compound  symmetry  functional  result
CuAsSe2  Cm  r2SCAN+rVV10  band centre from the Fermi level (filled shells, Se 4p) -3.50 eV
Y8SnAs3Te4  R-3m  r2SCAN+rVV10  band centre from the Fermi level (filled shells, Te 5p) -4.16 eV
Na3PaTi2Te6  C2/m  r2SCAN+rVV10  band centre from the Fermi level (filled shells, Te 5s) -11.56 eV; electrons per atom (filled shells, Te 5p) 4.7; band centre from the Fermi level (filled shells, Te 5p) -3.18 eV
Cu2NiSiSe4  Fmm2  r2SCAN meta-GGA  band centre from the Fermi level (filled shells, Se 4p) -4.06 eV
Sn6Sb2AsTe3  C2/m  r2SCAN+rVV10  band centre from the Fermi level (filled shells, Sb 5p) -2.97 eV; electrons per atom (filled shells, As 4s) 1.7; band centre from the Fermi level (filled shells, As 4s) -10.80 eV; electrons per atom (filled shells, As 4p) 3.6; band centre from the Fermi level (filled shells, As 4p) -3.13 eV; electrons per atom (filled shells, Te 5s) 1.8
In5Te6  C2/m  r2SCAN+rVV10  band centre from the Fermi level (filled shells, Te 5p) -2.98 eV
La8GeSb3Te4  R-3m  r2SCAN+rVV10  band centre from the Fermi level (filled shells, Te 5s) -11.96 eV; electrons per atom (filled shells, Te 5p) 4.4; band centre from the Fermi level (filled shells, Te 5p) -3.71 eV
La2ScSb3  C2/m  r2SCAN+rVV10  band centre from the Fermi level (filled shells, Sb 5s) -8.69 eV; electrons per atom (filled shells, Sb 5p) 3.8; band centre from the Fermi level (filled shells, Sb 5p) -1.89 eV
AgSnSb2Te4  P2/m  r2SCAN+rVV10  band centre from the Fermi level (filled shells, Sb 5s) -9.41 eV; electrons per atom (filled shells, Sb 5p) 2.9; band centre from the Fermi level (filled shells, Sb 5p) -3.98 eV; electrons per atom (filled shells, Te 5s) 1.8; band centre from the Fermi level (filled shells, Te 5s) -11.95 eV; electrons per atom (filled shells, Te 5p) 4.3
FrAmTe2  R-3m  r2SCAN+rVV10  band centre from the Fermi level (filled shells, Te 5p) -1.70 eV
AgBiSn2Te4  P2/m  r2SCAN+rVV10  band centre from the Fermi level (filled shells, Sn 5s) -6.41 eV; electrons per atom (filled shells, Sn 5p) 2.0; electrons per atom (filled shells, Te 5s) 1.8; band centre from the Fermi level (filled shells, Te 5s) -11.47 eV; electrons per atom (filled shells, Te 5p) 4.4; band centre from the Fermi level (filled shells, Te 5p) -3.02 eV
AgSnGe2Se4  Fmm2  r2SCAN meta-GGA  band centre from the Fermi level (filled shells, Ge 4s) -7.25 eV; electrons per atom (filled shells, Ge 4p) 2.0; electrons per atom (filled shells, Se 4p) 4.5; band centre from the Fermi level (filled shells, Se 4p) -3.30 eV
CaSn2Sb2  R-3m  r2SCAN+rVV10  band centre from the Fermi level (filled shells, Sb 5p) -3.10 eV
BaYbAsBr  R3m  r2SCAN+rVV10  band centre from the Fermi level (filled shells, As 4s) -10.17 eV; electrons per atom (filled shells, As 4p) 4.4; band centre from the Fermi level (filled shells, As 4p) -2.16 eV; electrons per atom (filled shells, Br 4p) 5.5; band centre from the Fermi level (filled shells, Br 4p) -5.90 eV
ScZrAsP  P4/mmm  r2SCAN meta-GGA  band centre from the Fermi level (filled shells, As 4p) -3.54 eV; electrons per atom (filled shells, P 3p) 3.9; band centre from the Fermi level (filled shells, P 3p) -3.82 eV
Y3As2Se  Immm  r2SCAN meta-GGA  band centre from the Fermi level (filled shells, Se 4p) -4.83 eV
Ce2CuMnS5  Cmc21  r2SCAN meta-GGA  band centre from the Fermi level (filled shells, Mn 3d) -3.11 eV; electrons per atom (filled shells, S 3p) 4.7; band centre from the Fermi level (filled shells, S 3p) -3.20 eV
NaAuSnTe2  P2/c  r2SCAN+rVV10  band centre from the Fermi level (filled shells, Te 5s) -11.39 eV; electrons per atom (filled shells, Te 5p) 4.6; band centre from the Fermi level (filled shells, Te 5p) -2.66 eV
EuCuBi  P63/mmc  r2SCAN+rVV10  band centre from the Fermi level (filled shells, Bi 6s) -11.53 eV; electrons per atom (filled shells, Bi 6p) 3.9; band centre from the Fermi level (filled shells, Bi 6p) -2.99 eV
Sn4Sb2TeSe  Fmm2  r2SCAN+rVV10  band centre from the Fermi level (filled shells, Sb 5p) -3.00 eV; electrons per atom (filled shells, Te 5s) 1.8; band centre from the Fermi level (filled shells, Te 5s) -11.79 eV; electrons per atom (filled shells, Te 5p) 4.2; band centre from the Fermi level (filled shells, Te 5p) -3.37 eV; electrons per atom (filled shells, Se 4p) 4.5
CaLaTe2  P4/mmm  r2SCAN+rVV10  band centre from the Fermi level (filled shells, Te 5p) -3.96 eV
Cu2SbSe4  P-42m  r2SCAN meta-GGA  band centre from the Fermi level (filled shells, Se 4p) -2.98 eV
CsEuMgSe3  Cmcm  r2SCAN+rVV10  band centre from the Fermi level (filled shells, Se 4p) -1.54 eV
Cu2Ge2AsP3  C2  r2SCAN meta-GGA  band centre from the Fermi level (filled shells, As 4s) -10.90 eV; electrons per atom (filled shells, As 4p) 3.6; band centre from the Fermi level (filled shells, As 4p) -3.15 eV; electrons per atom (filled shells, P 3p) 3.8; band centre from the Fermi level (filled shells, P 3p) -3.44 eV
Cs2U2TiS6  C2/m  r2SCAN+rVV10  band centre from the Fermi level (filled shells, Ti 3d) -2.48 eV; electrons per atom (filled shells, S 3p) 4.7; band centre from the Fermi level (filled shells, S 3p) -3.56 eV
YMnNiC2  I-4m2  r2SCAN meta-GGA  band centre from the Fermi level (filled shells, C 2p) -4.68 eV